First-principles data

We ran r2SCAN + SOC on negative charge carriers (e⁻) in CTGS (CTGS) and found that its Seebeck coefficient at 300 K (doping 1e+18 per cm³) is -492 μV/K, its Seebeck coefficient at 300 K (doping 1e+19 per cm³) is -298 μV/K, its Seebeck coefficient at 300 K (doping 1e+20 per cm³) is -134 μV/K and its Seebeck coefficient at 300 K (doping 1e+21 per cm³) is -49 μV/K.
When SrB4O6F2 in P-1 is calculated with DFT (r2SCAN), the elastic constant (C44) is 7.2 GPa, the elastic constant (C55) is 8.3 GPa, the elastic constant (C66) is 71.2 GPa, the elastic constant (C14) is -9.7 GPa, the elastic constant (C15) is 4.3 GPa and the elastic constant (C16) is -28.3 GPa.